ZrTi5 (space group P-62m); r²SCAN; formation energy: 0.0 eV/atom
Cs2SiH6 (space group Fm-3m); PBEsol; electron effective mass: 0.42 m_e
La2MgSnO6 (space group R-3), p-type conduction; r2SCAN+SOC; highest power factor over relaxation time (300 K): 40 ×10¹⁰ W/(m K² s); highest power factor over relaxation time (600 K): 53 ×10¹⁰ W/(m K² s); highest power factor over relaxation time (900 K): 60 ×10¹⁰ W/(m K² s)
Y2Rh6Si (space group Fm-3m); r²SCAN; absorption of a small sphere in water (400 to 700 nm): 14 μm²/μm³; absorption of a small sphere in water (700 to 1350 nm): 6.0 μm²/μm³
BaLaGa3O7 (space group Cmm2); r²SCAN; electrons per atom (filled shells, Ba 5p): 5.9; band centre from the valence band top (filled shells, Ba 5p): -9.82 eV; electrons per atom (filled shells, La 5d): 1.1; band centre from the valence band top (filled shells, La 5d): -1.98 eV; electrons per atom (filled shells, La 4f): 0.2; band centre from the valence band top (filled shells, La 4f): -1.15 eV
GaAlP2S8 (space group P222); r2SCAN+SOC; valence spin splitting: 0.00 meV; conduction spin splitting: 0.00 meV
MnRh5S (space group P4/mmm); r²SCAN; mean interband ε2 from 800 to 2500 nm: 61
Ni8Ru (space group I4/mmm); r²SCAN; states at the Fermi level: 0.78 per eV per atom
MnIrO4 (space group Pnc2); r2SCAN+U; magnetisation: 0.40 T; spin polarisation at Fermi level: 49 %
Cd3HgSb4As4 (space group R3m); PBEsol; lowest optical phonon at the zone centre (negative if imaginary): 30.18 cm⁻¹
Zr8N5 (space group P-4m2); r²SCAN; resistivity rise at 300 K: 0.42 % per K; resistivity at 77 K: 6.0 μΩ cm; resistivity of 8nm wire along best of three axes at 300 K: 51 μΩ cm; current weighted mean free path at 300 K: 4.4 nm; Drude lifetime at 300 K: 8.8 fs; electronic thermal conductivity by Wiedemann Franz at 300 K: 13 W/(m K)
Ti4BN2 (space group Cmcm); r²SCAN; formation energy: -1.4 eV/atom